Computed values

r2SCAN meta-GGA gives Hf2Ti3GeO12 (P-1) a conventional cell volume of 371.2 Å³ and a number of atoms in the cell of 36. SevenNet-0 (machine-learned potential) predicts that trigonal copper(I) aluminate (CuAlO2) (P3m1, trigonal) has a conventional cell volume (4 atoms) of 45.18 Å³ and a volume per atom of 11.30 Å³.